formula & space group & method & result \\
\hline
K3Ag2CeCl9 & P-3m1 & r2SCAN+rVV10 & band centre from the valence band top (filled shells, Ce 4f) -1.84 eV; electrons per atom (filled shells, Cl 3p) 5.5; band centre from the valence band top (filled shells, Cl 3p) -3.04 eV \\
SrPdZnGa & R3m, rhombohedral & DFT (r2SCAN) & electrons per atom (filled shells, Pd 4d) 9.5; band centre from the Fermi level (filled shells, Pd 4d) -3.16 eV; electrons per atom (filled shells, Zn 3d) 10; band centre from the Fermi level (filled shells, Zn 3d) -7.34 eV; electrons per atom (filled shells, Ga 4s) 1.5; band centre from the Fermi level (filled shells, Ga 4s) -6.13 eV \\